First-principles data

We ran SevenNet-0 (machine-learned potential) on CaPbZr2O6 (Pmm2) and found that its unit-cell volume (10 atoms) is 149.5 Å³ and its volume per atom is 14.95 Å³.